Computed values

formula, symmetry, system, functional, remark, result
Hf2NbC3, P-3m1, "(10-10)-oriented surface, 5.6 Å thin film", vdW-DF3-opt2, doubtful: it includes the strain energy of another functional's geometry, surface energy 3.76 J/m2
MnCoF6, R-3, -, r²SCAN+rVV10, -, mean electron mass 4.77 m_e
Mg4Se3S, Pm-3m, electrons, r²SCAN + SOC, -, highest power factor over relaxation time (300 K) 5.1 ×10¹⁰ W/(m K² s); highest power factor over relaxation time (600 K) 17 ×10¹⁰ W/(m K² s); highest power factor over relaxation time (900 K) 33 ×10¹⁰ W/(m K² s)
BaMn2O(PO4)2, C2, T/K = 600, r²SCAN+U, -, lattice thermal conductivity within one 100 nm grain (a) 2.1 W/(m K); lattice thermal conductivity within one 100 nm grain (b) 1.3 W/(m K); lattice thermal conductivity within one 100 nm grain (c) 0.74 W/(m K)
film of cubic BaMoO3(111) on orthorhombic Ta3N5(110), -, -, r²SCAN+rVV10, this method failed a lab check: work of separation, work of separation 2.67 J/m²
BaTiSiO5, C2/c, -, r2SCAN meta-GGA, -, electron density of states mass 6.3 m_e; effective density of conduction states at 300 K 4e+20 per cm³; distance to the next conduction band 0.12 eV; hole mass 2.1 m_e; hole density of states mass 5.2 m_e; effective density of valence states at 300 K 3e+20 per cm³
Mg2C, Fm-3m, -, PET-MAD-S 1.6 (machine-learned potential), -, shear modulus (Hill average) 73.94 GPa; Young's modulus (Hill average) 174.7 GPa; elastic constant C11 272.7 GPa; elastic constant C12 0.57 GPa; elastic constant C44 47.92 GPa; Poisson's ratio (Hill average) 0.181
HfTi3, P6/mmm, -, r2SCAN meta-GGA, -, bulk modulus 104 GPa
LaRh2AsP, I4mm, -, r2SCAN meta-GGA, -, "resistivity times mean free path, ρλ (along c) 12.03 10⁻¹⁶ Ω m²"
film of cubic ZrW2(110) on orthorhombic GdAlO3(001), -, -, r²SCAN+rVV10, -, shortest distance across 2.14 Å; interface dipole 0.732 eV
RbLaMo2O8, P4/nnc, -, r2SCAN meta-GGA, -, energy above hull 0.0 meV/atom; cohesive energy 5.86 eV/atom; density 4.59 g/cm³
ZrMoS4, C2/m, -, DFT-LDA, doubtful: it includes the strain energy of another functional's geometry, energy of formation -1.16 eV/atom
Hf3Zn3Al, Imm2, -, r2SCAN meta-GGA, -, states at Fermi level with spin-orbit coupling 0.57 per eV per atom; cohesive energy with spin-orbit coupling 4.03 eV/atom
Bi5Nb2O12, C2/m, "(10-1)-oriented surface, O-terminated, with O and Bi beneath", r2SCAN meta-GGA, -, surface energy 0.21 J/m2
Sr3CoNbN4, P-1, -, r2SCAN meta-GGA, -, volume 18.3 Å³/atom
LaYPt, P4/nmm, -, r2SCAN meta-GGA, -, width of hyperbolic range 0.00 eV; mean interband ε2 from 800 to 2500 nm 17
Y2LuScO6, P2_1/c, "(001)-oriented surface, 8.6 Å thin film", HSE06 hybrid DFT, -, surface ionization energy 6.43 eV
a-GeO2, -, "phosphorus incorporated on the oxygen site, site average", HSE06 hybrid DFT, this method failed its lab check; a learned potential made the glass, transition level above valence band (+1/0) 3.43 eV; transition level below conduction band (+1/0) 1.80 eV; transition level above valence band (0/-1) 3.85 eV; transition level below conduction band (0/-1) 1.38 eV; transition level above valence band (+1/-1) 3.64 eV; transition level below conduction band (+1/-1) 1.59 eV
haidingerite (CaHAsO4·H2O), -, -, r²SCAN + SOC, -, r2SCAN gap with the coupling 5.03 eV
MgPd5P, P4/mmm, -, r2SCAN meta-GGA, -, "electrons per atom (filled shells, Pd 4d) 9.3; band centre from the Fermi level (filled shells, Pd 4d) -2.82 eV; electrons per atom (filled shells, P 3p) 3.5; band centre from the Fermi level (filled shells, P 3p) -5.14 eV"
La2GaAl, Amm2, -, r2SCAN meta-GGA, -, magnetisation 0.035 T; spin polarisation at Fermi level 43 %
TbPO4, I41/amd, -, revPBE+D3, the highest polar mode's, TO phonon at Γ 1024 cm⁻¹
Mg4RhAg, P4/mmm, at a pressure of 3 GPa, LAK, -, volume 17.7 Å³/atom
Sr3Se2S, P-3m1, -, r²SCAN+rVV10, -, vibrational free energy (50 K) 24 meV/atom; vibrational free energy (100 K) 20 meV/atom; vibrational free energy (200 K) -3 meV/atom; vibrational free energy (298 K) -37 meV/atom; vibrational free energy (600 K) -185 meV/atom; vibrational free energy (1000 K) -442 meV/atom